DFT results

| crystal | space group | system | method | remark | result | experiment |
|---|---|---|---|---|---|---|
| Cs2Be2F7 | C2/m | - | HSE | - | calculated band gap in one spin channel 9.56 eV | - |
| molybdenite (MoS2) | P63/mmc | F_S-V_Mo | HSE | v_Mo(-3) may not be converged | E_b (Fermi level at the conduction band minimum, positive if bound) 2.13 eV | - |
| O3-NaCoO2 | R-3m | at 300 K | r²SCAN+U | - | cubic-to-harmonic force ratio in percent at classical thermal displacements 14; percentage contribution of four-phonon processes to the scattering of heat-carrying phonons 9; 100 × κ_C/(κ_P + κ_C) 0.00 | - |
| Mg4Ta3MnN8 | R-3m | C substituting for N (next to 3 Mg and 3 Ta), 1 in 16 | GGA-PBEsol | - | substitution energy E_sub 2.26 eV | - |
| CuMoO4-III | - | F_O (next to 1 Cu and 1 Mo), 1 of 16 replaced | optPBE-vdW | not the ground state | calculated maximum gap around the Fermi energy 0.544 eV; calculated HOMO-LUMO gap 0.000 eV | - |
| Pb4ZrTi3O12 | I4mm | - | r²SCAN | signs depend on the cell's orientation | electro-optic coefficient r51 -24.2 pm/V; electro-optic coefficient r13 -7.54 pm/V; electro-optic coefficient r33 -3.84 pm/V | - |
| Ca2Pd2Ga3 | C2/m | - | r²SCAN | - | elastic stiffness constant C46 1.6 GPa | - |
| CoNpF6 | R-3m | 237Np nuclear gamma resonance (NGR) spectrum | r²SCAN | - | Np Mössbauer isomer shift with respect to NpAl2 -4 mm/s | - |
| IrY on amorphous SiO2 | - | - | r²SCAN with HSE06 band edges | a learned potential made the glass; doubtful | p-type SBH 5.933 eV | - |
| chalcopyrite AgInSe2 | I-42d | -1.5% uniaxial strain along [110] | HSE03 | - | calculated energy band gap 0.81 eV | unstrained AgInSe2 (I-42d): band gap = 1.23 eV (approximate value) |
| Yb2Co12P7 | P-6 | - | r²SCAN | - | ratio of absorption cross-section to particle volume for a small sphere suspended in water at wavelengths of 400 to 700 nm 15 μm²/μm³; ratio of absorption cross-section to particle volume for a small sphere suspended in water at wavelengths of 700 to 1350 nm 4.5 μm²/μm³ | - |
| ZnCd5Se2Te4 | P3m1 | - | r²SCAN+D4 | - | enthalpy of formation -0.59 eV per atom | - |
| Sc4Pd3Ge | R-3m | - | r²SCAN | - | hyperbolic window width 0.00 eV; mean imaginary part of the interband dielectric function from 800 to 2500 nm 22 | - |
| La2MoMnSi2C | Cm | - | r²SCAN | - | product of resistivity and electron mean free path along the least favourable axis 53.3 ×10⁻¹⁶ Ω m² | - |
| BaAgP | P213 | - | r²SCAN+rVV10 | - | ΔE_hull 58 meV per atom; cohesive energy 3.81 eV per atom; D_calc 5.77 g/cm^3 | - |
| CuMgAs | P63mc | - | GGA-PBEsol | - | single-crystal elastic constant C33 84.17 GPa; single-crystal elastic constant C44 7.28 GPa; ν (Hill average) 0.331 | - |
| AgHgCdInS4 | I-4 | bands: hse06, direction: fastest, kelvin: 300, field: 100, length: 50 | ensemble Monte Carlo (on r²SCAN's valleys corrected by HSE06) | - | maximum electron drift velocity 1.96 10⁷ cm/s; applied field needed to bring electrons to 90% of their highest drift velocity 29 kV/cm; electric field at peak electron drift velocity 39 kV/cm; (v_peak − v_d(2E_peak))/v_peak for electrons 30 %; v_drift (electrons, F = 100 kV/cm) 1.17 10⁷ cm/s; mean electron energy ⟨E⟩ (F = 100 kV/cm) 1.075 eV | - |
| topaz (Al2SiO4F2) | - | holes | HSE06 + SOC | - | thermoelectric power (TEP) at 300 K with doping of 1e+18 per cubic centimetre 638 μV K⁻¹; thermoelectric power (TEP) at 300 K with doping of 1e+19 per cubic centimetre 441 μV K⁻¹; thermoelectric power (TEP) at 300 K with doping of 1e+20 per cubic centimetre 247 μV K⁻¹; thermoelectric power (TEP) at 300 K with doping of 1e+21 per cubic centimetre 88 μV K⁻¹ | - |
| C9H6F3NOS | P21 | - | r²SCAN+rVV10 shifted to the HSE06 gap | - | RI (long-wavelength limit) 1.76; high-frequency dielectric constant 3.09; n(589 nm) 1.81; optical birefringence (λ → ∞) 0.300; birefringence value (Δn) at λ = 589 nm 0.347; Abbe number 20 | - |
| B2 RhZn | - | - | r²SCAN | - | vibrational Helmholtz free energy at 50 K 31 meV per atom; vibrational Helmholtz free energy at 100 K 28 meV per atom; vibrational Helmholtz free energy at 200 K 10 meV per atom; vibrational Helmholtz free energy at 298 K -19 meV per atom; vibrational Helmholtz free energy at 600 K -150 meV per atom; vibrational Helmholtz free energy at 1000 K -384 meV per atom | - |
| YGaSi | Imma | - | r²SCAN | metallic, and in good metals electrons carry most of the heat | Pugh ratio (K/G) 1.49; longitudinal elastic wave velocity (v_l) 5.70 km/s; transverse sound velocity 3.39 km/s; average acoustic velocity 3.75 km/s; Debye temperature θ_D 413 K; minimum lattice contribution to the thermal conductivity 0.95 W/m·K | - |
| corundum-type Ti2O3 | - | - | r²SCANh | - | single-crystal elastic constant C33 297 GPa; single-crystal elastic constant C44 92.8 GPa; single-crystal elastic constant C66 104 GPa | - |
| La2InF2 | I4/mmm | - | r²SCAN | - | absolute value of eQV_zz/h at the indium nucleus 263 MHz; highest NQR transition frequency for In 43.9 MHz; fluorine electric field gradient (V_zz) 1.45 ×10²¹ V/m²; (V_xx − V_yy)/V_zz at the F site 0.00 | - |
| MgCdSi2As4 | I-4 | - | r²SCAN | - | bulk modulus 66.9 GPa | - |